elemental silicon (Si), Zn_Si–Bi_Si pair by DFT-HSE06 => E_bind ((Bi_Si-Zn_Si)^× from Bi_Si^• + Zn_Si′, energy cost of separating the pair) 0.98 eV, E_bind ((Bi_Si-Zn_Si)′ from Bi_Si^• + Zn_Si′′, energy cost of separating the pair) 1.32 eV
hexagonal germanium(IV) oxide, Vac_O–P_Ge pair by PBE0 (remark: P_Ge–v_O(+3) has rearranged away from the named sites; P_Ge–v_O(+3) may not be converged) => E_bind ((P_Ge-Vac_O)^••• from P_Ge^• + Vac_O^••, energy cost of separating the pair) -0.97 eV
4H-carborundum, Sc_Si–P_Si pair by DFT-r2SCAN => E_bind ((P_Si-Sc_Si)^• from P_Si^• + Sc_Si^×, energy cost of separating the pair) 0.20 eV, E_bind ((P_Si-Sc_Si)^× from P_Si^• + Sc_Si′, energy cost of separating the pair) 0.51 eV
monoclinic hafnium(IV) oxide, Nb_Hf–C_O pair by PBE0 (remark: C_O–Nb_Hf(+7) may not be converged; the host may rearrange around C_O(+6); C_O(+6) may not be converged) => E_bind ((C_O-Nb_Hf)^••••••• from C_O^•••••• + Nb_Hf^•, energy cost of separating the pair) -1.08 eV
gallium mononitride (GaN), H_i–O_N pair by DFT-HSE06 => E_bind (EF at the VBM, energy cost of separating the pair) -0.52 eV, E_bind (EF at midgap, energy cost of separating the pair) -0.52 eV, E_bind (EF at the CBM, energy cost of separating the pair) 0.96 eV, E_bind (neutral pair from neutral constituents, energy cost of separating the pair) 1.70 eV
α-quartz silicon(IV) oxide, Li_i–C_Si pair by DFT-HSE06 (remark: C_Si–Li_i can rearrange into a lower defect) => E_bind (EF at the VBM, energy cost of separating the pair) -0.65 eV, E_bind (EF at midgap, energy cost of separating the pair) 0.16 eV, E_bind (neutral pair from neutral constituents, energy cost of separating the pair) 1.87 eV
HfZrO4 (Pc), La on Hf's site next to W on Hf's site, an ordered alloy by PBE0 (remark: some electrons of La_Hf–W_Hf(-4) may be the host's own; some electrons of W_Hf(-3) may be the host's own) => E_bind ((La_Hf-W_Hf)′′′′ from La_Hf′ + W_Hf′′′, energy cost of separating the pair) 0.00 eV
α-aluminum(III) oxide (#167), Ca_Al–Ca_Al pair by DFT-r2SCAN => E_bind ((Ca_Al-Ca_Al)^× from Ca_Al^× + Ca_Al^×, energy cost of separating the pair) 0.43 eV, E_bind ((Ca_Al-Ca_Al)′ from Ca_Al′ + Ca_Al^×, energy cost of separating the pair) 0.42 eV, E_bind ((Ca_Al-Ca_Al)′′ from Ca_Al′ + Ca_Al′, energy cost of separating the pair) -0.39 eV
bixbyite diindium trioxide (#206), H_i–H_i pair by DFT-HSE06 => E_bind ((H_i-H_i)^•• from H_i^• + H_i^•, energy cost of separating the pair) -0.29 eV
diamond (carbon), H_i–Mg_C pair by DFT-r2SCAN => E_bind ((Mg_C-H_i)^• from Mg_C^× + H_i^•, energy cost of separating the pair) 3.22 eV, E_bind ((Mg_C-H_i)^× from Mg_C^× + H_i^×, energy cost of separating the pair) 3.41 eV, E_bind ((Mg_C-H_i)′ from Mg_C′ + H_i^×, energy cost of separating the pair) 3.44 eV
cubic Y2O3 (Ia-3), Ge on Y's site next to N on O's site by PBE0 (remark: Ge_Y–N_O(+5) may not be converged) => E_bind ((Ge_Y-N_O)^••••• from Ge_Y^• + N_O^••••, energy cost of separating the pair) 0.19 eV
monoclinic gallium sesquioxide, Zr_Ga–C_O pair by PBE0 (remark: C_O–Zr_Ga(+5) has rearranged away from the named sites; C_O–Zr_Ga(+5) may not be converged) => E_bind ((C_O-Zr_Ga)^••••• from C_O^•••• + Zr_Ga^•, energy cost of separating the pair) -1.71 eV